Simulation summary

When rock salt GaN is calculated with r2SCAN + SOC (remark: The undoped crystal's own electrons and holes change the coefficient by 10 μV/K or more up to 10¹⁸ per cm³ at 900 K, and the second set's often at heavier doping and lower temperature too. Those values hang on the gap, and on giving electrons and holes the same relaxation time. r2SCAN usually makes a gap too narrow. HSE06 gives these bands a gap of 1.90 eV), the σ/τ at zero doping and T = 900 K is 0.028 ×10¹⁸ per Ω m s.
We ran r2SCAN + SOC on tetragonal Ag2BeSnS4 (space group I-4, #82) and found that its σ/τ at zero doping and T = 900 K is 0.0018 ×10¹⁸ per Ω m s.
We ran r2SCAN + SOC on tetragonal BaMg2Ge2 (space group I4/mmm, #139) (remark: The undoped crystal's own electrons and holes change the coefficient by 10 μV/K or more up to 10²⁰ per cm³ at 300 K, up to 10²¹ at 600 K and up to 10²¹ at 900 K, and the second set's often at heavier doping and lower temperature too. Those values, of which some even have their sign reversed, hang on the overlap, and on giving electrons and holes the same relaxation time. r2SCAN can close a real gap. HSE06 gives these bands no gap) and found that its σ/τ at zero doping and T = 300 K is 76 ×10¹⁸ per Ω m s, its σ/τ at zero doping and T = 600 K is 83 ×10¹⁸ per Ω m s and its σ/τ at zero doping and T = 900 K is 94 ×10¹⁸ per Ω m s.
When monoclinic InGaTe3 (space group Cc, #9) is calculated with r2SCAN + SOC (remark: The undoped crystal's own electrons and holes change the coefficient by 10 μV/K or more up to 10¹⁸ per cm³ at 900 K, and the second set's often at heavier doping and lower temperature too. Those values hang on the gap, and on giving electrons and holes the same relaxation time. r2SCAN usually makes a gap too narrow. HSE06 gives these bands a gap of 1.18 eV), the σ/τ at zero doping and T = 600 K is 0.0017 ×10¹⁸ per Ω m s and the σ/τ at zero doping and T = 900 K is 0.048 ×10¹⁸ per Ω m s.
We ran r2SCAN + SOC on TlInS2-III (space group P63/mmc) (remark: The undoped crystal's own electrons and holes change the coefficient by 10 μV/K or more up to 10¹⁸ per cm³ at 600 K and up to 10¹⁹ at 900 K, and the second set's often at heavier doping and lower temperature too. Those values hang on the gap, and on giving electrons and holes the same relaxation time. r2SCAN usually makes a gap too narrow. HSE06 gives these bands a gap of 0.82 eV) and found that its σ/τ at zero doping and T = 300 K is 8.6e-05 ×10¹⁸ per Ω m s, its σ/τ at zero doping and T = 600 K is 0.037 ×10¹⁸ per Ω m s and its σ/τ at zero doping and T = 900 K is 0.35 ×10¹⁸ per Ω m s.
We ran r2SCAN + SOC on CaRh2B2 (space group Fddd) (remark: The undoped crystal's own electrons and holes change the coefficient by 10 μV/K or more up to 10²¹ per cm³ at 300 K, up to 10²¹ at 600 K and up to 10²¹ at 900 K, and the second set's often at heavier doping and lower temperature too. Those values hang on the overlap, and on giving electrons and holes the same relaxation time. r2SCAN can close a real gap. HSE06 gives these bands no gap) and found that its undoped electrical conductivity over relaxation time along the a axis at 300 K is 130 ×10¹⁸ per Ω m s, its undoped electrical conductivity over relaxation time along the a axis at 600 K is 120 ×10¹⁸ per Ω m s, its undoped electrical conductivity over relaxation time along the a axis at 900 K is 130 ×10¹⁸ per Ω m s, its σ_b/τ (undoped, 300 K) is 140 ×10¹⁸ per Ω m s, its σ_b/τ (undoped, 600 K) is 140 ×10¹⁸ per Ω m s and its σ_b/τ (undoped, 900 K) is 150 ×10¹⁸ per Ω m s.
When tetragonal In2AlSb3 (space group I-4m2, #119) is calculated with HSE06 + SOC, the σ/τ at zero doping and T = 600 K is 0.0021 ×10¹⁸ per Ω m s and the σ/τ at zero doping and T = 900 K is 0.041 ×10¹⁸ per Ω m s.
We ran r2SCAN + SOC on monoclinic Ag2CdSnSeS3 (space group Cm, #8) (remark: The undoped crystal's own electrons and holes change the coefficient by 10 μV/K or more up to 10¹⁸ per cm³ at 600 K and up to 10¹⁹ at 900 K, and the second set's often at heavier doping and lower temperature too. Those values, of which some even have their sign reversed, hang on the gap, and on giving electrons and holes the same relaxation time. r2SCAN usually makes a gap too narrow. HSE06 gives these bands a gap of 1.14 eV) and found that its undoped electrical conductivity over relaxation time along the best-conducting direction at 300 K is 8.3e-05 ×10¹⁸ per Ω m s, its undoped electrical conductivity over relaxation time along the best-conducting direction at 600 K is 0.036 ×10¹⁸ per Ω m s, its undoped electrical conductivity over relaxation time along the best-conducting direction at 900 K is 0.35 ×10¹⁸ per Ω m s, its electrical conductivity divided by relaxation time (undoped, second-best conducting axis, 300 K) is 6.5e-05 ×10¹⁸ per Ω m s, its electrical conductivity divided by relaxation time (undoped, second-best conducting axis, 600 K) is 0.031 ×10¹⁸ per Ω m s and its electrical conductivity divided by relaxation time (undoped, second-best conducting axis, 900 K) is 0.32 ×10¹⁸ per Ω m s.
When trigonal Bi2Sn5S8 (space group P-3m1, #164) is calculated with r2SCAN + SOC (remark: The undoped crystal's own electrons and holes change the coefficient by 10 μV/K or more up to 10²⁰ per cm³ at 300 K, up to 10²⁰ at 600 K and up to 10²⁰ at 900 K, and the second set's often at heavier doping and lower temperature too. Those values hang on the overlap, and on giving electrons and holes the same relaxation time. r2SCAN can close a real gap. HSE06 gives these bands no gap), the undoped electrical conductivity over relaxation time along the a axis at 300 K is 16 ×10¹⁸ per Ω m s, the undoped electrical conductivity over relaxation time along the a axis at 600 K is 17 ×10¹⁸ per Ω m s and the undoped electrical conductivity over relaxation time along the a axis at 900 K is 20 ×10¹⁸ per Ω m s.
When monoclinic Hg2CdTe3 (space group Cc, #9) is calculated with HSE06 + SOC, the σ/τ at zero doping and T = 300 K is 0.030 ×10¹⁸ per Ω m s, the σ/τ at zero doping and T = 600 K is 0.35 ×10¹⁸ per Ω m s and the σ/τ at zero doping and T = 900 K is 0.97 ×10¹⁸ per Ω m s.
When rhombohedral BiScTe3 (space group R3m, #160) is calculated with HSE06 + SOC, the undoped electrical conductivity over relaxation time along the a axis at 600 K is 2.1 ×10¹⁸ per Ω m s, the undoped electrical conductivity over relaxation time along the a axis at 900 K is 3.8 ×10¹⁸ per Ω m s, the undoped conductivity σ along lattice vector c divided by scattering time τ at 300 K is 0.23 ×10¹⁸ per Ω m s, the undoped conductivity σ along lattice vector c divided by scattering time τ at 600 K is 0.62 ×10¹⁸ per Ω m s and the undoped conductivity σ along lattice vector c divided by scattering time τ at 900 K is 1.1 ×10¹⁸ per Ω m s.
We ran r2SCAN + SOC on orthorhombic Sr2Zn3O5 (space group Immm, #71) (remark: The undoped crystal's own electrons and holes change the coefficient by 10 μV/K or more up to 10¹⁸ per cm³ at 900 K, and the second set's often at heavier doping and lower temperature too. Those values hang on the gap, and on giving electrons and holes the same relaxation time. r2SCAN usually makes a gap too narrow. HSE06 gives these bands a gap of 2.01 eV) and found that its σ/τ at zero doping and T = 600 K is 0.00055 ×10¹⁸ per Ω m s and its σ/τ at zero doping and T = 900 K is 0.022 ×10¹⁸ per Ω m s.